| Compound | Space group | Case | Method | Result |
|---|---|---|---|---|
| Ba7Sn(BO3)6 | R-3 | at 600 K | r²SCAN | cubic anharmonic force as a percentage of the harmonic force at classical thermal displacements 20; percentage contribution of four-phonon processes to the scattering of heat-carrying phonons 20; percentage of lattice thermal conductivity from wave-like tunnelling 51 |
| InAlSeS2 | Cmc21 | at 300 K | r2SCAN+rVV10 | cubic anharmonic force as a percentage of the harmonic force at classical thermal displacements 18; percentage contribution of four-phonon processes to the scattering of heat-carrying phonons 6; percentage of lattice thermal conductivity from wave-like tunnelling 2 |
| Ba3CaF8 | I4/mmm | at 300 K | r²SCAN | cubic anharmonic force as a percentage of the harmonic force at classical thermal displacements 22; percentage contribution of four-phonon processes to the scattering of heat-carrying phonons 9; percentage of lattice thermal conductivity from wave-like tunnelling 12 |
| Sr3Mn2O6 | R-3c | at 600 K | r2SCAN+U | cubic anharmonic force as a percentage of the harmonic force at classical thermal displacements 20; percentage contribution of four-phonon processes to the scattering of heat-carrying phonons 8; percentage of lattice thermal conductivity from wave-like tunnelling 20 |
| CaZn2(PO4)2 | P-1 | at 300 K | r²SCAN | cubic anharmonic force as a percentage of the harmonic force at classical thermal displacements 14; percentage contribution of four-phonon processes to the scattering of heat-carrying phonons 18; percentage of lattice thermal conductivity from wave-like tunnelling 17 |
| Mg2AsN3 | Cmc21 | at 300 K | r²SCAN | cubic anharmonic force as a percentage of the harmonic force at classical thermal displacements 14; percentage contribution of four-phonon processes to the scattering of heat-carrying phonons 2; percentage of lattice thermal conductivity from wave-like tunnelling 1 |
| Ca2MgPtO6 | P21/c | at 600 K | r²SCAN | cubic anharmonic force as a percentage of the harmonic force at classical thermal displacements 22; percentage contribution of four-phonon processes to the scattering of heat-carrying phonons 12; percentage of lattice thermal conductivity from wave-like tunnelling 20 |
| IrAsSe | Pca21 | at 600 K | r²SCAN | cubic anharmonic force as a percentage of the harmonic force at classical thermal displacements 14; percentage contribution of four-phonon processes to the scattering of heat-carrying phonons 4; percentage of lattice thermal conductivity from wave-like tunnelling 1 |
| Cs2Sn(IO3)6 | R-3 | at 300 K | r²SCAN | cubic anharmonic force as a percentage of the harmonic force at classical thermal displacements 17; percentage contribution of four-phonon processes to the scattering of heat-carrying phonons 13; percentage of lattice thermal conductivity from wave-like tunnelling 28 |
| beta-cadmium uranate | - | at 300 K | r²SCAN | cubic anharmonic force as a percentage of the harmonic force at classical thermal displacements 15; percentage contribution of four-phonon processes to the scattering of heat-carrying phonons 9; percentage of lattice thermal conductivity from wave-like tunnelling 3 |
| Na2TeO3 (sodium tellurite) | P21/c | at 300 K | r²SCAN | cubic anharmonic force as a percentage of the harmonic force at classical thermal displacements 19; percentage contribution of four-phonon processes to the scattering of heat-carrying phonons 13; percentage of lattice thermal conductivity from wave-like tunnelling 17 |
| TlCuAsO4 | C2/c | at 600 K | r²SCAN | cubic anharmonic force as a percentage of the harmonic force at classical thermal displacements 25; percentage contribution of four-phonon processes to the scattering of heat-carrying phonons 30; percentage of lattice thermal conductivity from wave-like tunnelling 47 |
| orthorhombic perovskite SrNbO3 | - | at 300 K | r²SCAN | cubic anharmonic force as a percentage of the harmonic force at classical thermal displacements 14; percentage contribution of four-phonon processes to the scattering of heat-carrying phonons 12; percentage of lattice thermal conductivity from wave-like tunnelling 11 |
| MnSiO3 | P21/c | at 600 K | r2SCAN+U | cubic anharmonic force as a percentage of the harmonic force at classical thermal displacements 20; percentage contribution of four-phonon processes to the scattering of heat-carrying phonons 18; percentage of lattice thermal conductivity from wave-like tunnelling 39 |
| CaHf(BO3)2 | R-3 | at 300 K | r²SCAN | cubic anharmonic force as a percentage of the harmonic force at classical thermal displacements 14; percentage contribution of four-phonon processes to the scattering of heat-carrying phonons 4; percentage of lattice thermal conductivity from wave-like tunnelling 4 |
| BiMn3(BO3)4 | C2 | at 300 K | r2SCAN+U | cubic anharmonic force as a percentage of the harmonic force at classical thermal displacements 13; percentage contribution of four-phonon processes to the scattering of heat-carrying phonons 9; percentage of lattice thermal conductivity from wave-like tunnelling 12 |
| PKU-5 (Al4B6O15) | - | at 300 K | r²SCAN | cubic anharmonic force as a percentage of the harmonic force at classical thermal displacements 11; percentage contribution of four-phonon processes to the scattering of heat-carrying phonons 6; percentage of lattice thermal conductivity from wave-like tunnelling 3 |
| Co2(OH)3Cl (cobalt hydroxychloride) | C2/m | at 300 K | r2SCAN+U | cubic anharmonic force as a percentage of the harmonic force at classical thermal displacements 19 |
| CsSmMnSe3 | Cmcm | at 300 K | r2SCAN+rVV10 | cubic anharmonic force as a percentage of the harmonic force at classical thermal displacements 21; percentage contribution of four-phonon processes to the scattering of heat-carrying phonons 14; percentage of lattice thermal conductivity from wave-like tunnelling 5 |
| CsSr2Cl5 | Immm | at 300 K | r2SCAN+rVV10 | cubic anharmonic force as a percentage of the harmonic force at classical thermal displacements 25; percentage contribution of four-phonon processes to the scattering of heat-carrying phonons 19; percentage of lattice thermal conductivity from wave-like tunnelling 15 |
| orthorhombic lanthanum ytterbium oxide | Pnma | at 300 K | r²SCAN | cubic anharmonic force as a percentage of the harmonic force at classical thermal displacements 15; percentage contribution of four-phonon processes to the scattering of heat-carrying phonons 14; percentage of lattice thermal conductivity from wave-like tunnelling 15 |
| delafossite SmCuO2 | - | at 300 K | r²SCAN | cubic anharmonic force as a percentage of the harmonic force at classical thermal displacements 20; percentage contribution of four-phonon processes to the scattering of heat-carrying phonons 23; percentage of lattice thermal conductivity from wave-like tunnelling 1 |
| CaMg4S5 | C2/m | at 600 K | r²SCAN | cubic anharmonic force as a percentage of the harmonic force at classical thermal displacements 25; percentage contribution of four-phonon processes to the scattering of heat-carrying phonons 23; percentage of lattice thermal conductivity from wave-like tunnelling 24 |
| YNiSi | Pnma | at 600 K | r²SCAN | cubic anharmonic force as a percentage of the harmonic force at classical thermal displacements 23; percentage contribution of four-phonon processes to the scattering of heat-carrying phonons 16; percentage of lattice thermal conductivity from wave-like tunnelling 11 |
| 6H-zinc selenide | - | at 300 K | r²SCAN | cubic anharmonic force as a percentage of the harmonic force at classical thermal displacements 22; percentage contribution of four-phonon processes to the scattering of heat-carrying phonons 16; percentage of lattice thermal conductivity from wave-like tunnelling 2 |
| NiCoP4O12 (nickel cobalt cyclotetraphosphate) | C2/c | at 300 K | r2SCAN+U | cubic anharmonic force as a percentage of the harmonic force at classical thermal displacements 13; percentage contribution of four-phonon processes to the scattering of heat-carrying phonons 24 |
| RbCr(SO4)2 | P-3 | at 600 K | r2SCAN+U | cubic anharmonic force as a percentage of the harmonic force at classical thermal displacements 19 |
| SrMnIrO6 | P312 | at 300 K | r2SCAN+U | cubic anharmonic force as a percentage of the harmonic force at classical thermal displacements 15; percentage contribution of four-phonon processes to the scattering of heat-carrying phonons 6; percentage of lattice thermal conductivity from wave-like tunnelling 2 |
| GdCu2O4 | C2/c | at 300 K | r²SCAN | cubic anharmonic force as a percentage of the harmonic force at classical thermal displacements 17; percentage contribution of four-phonon processes to the scattering of heat-carrying phonons 3; percentage of lattice thermal conductivity from wave-like tunnelling 2 |
| TlPrTe2 | R-3m | at 300 K | r2SCAN+rVV10 | cubic anharmonic force as a percentage of the harmonic force at classical thermal displacements 23; percentage contribution of four-phonon processes to the scattering of heat-carrying phonons 17; percentage of lattice thermal conductivity from wave-like tunnelling 6 |
| In2(CN2)3 | R-3c | at 600 K | r²SCAN | cubic anharmonic force as a percentage of the harmonic force at classical thermal displacements 21 |
| FeCrIrO6 | P-31c | at 600 K | r2SCAN+U | cubic anharmonic force as a percentage of the harmonic force at classical thermal displacements 22; percentage contribution of four-phonon processes to the scattering of heat-carrying phonons 6; percentage of lattice thermal conductivity from wave-like tunnelling 16 |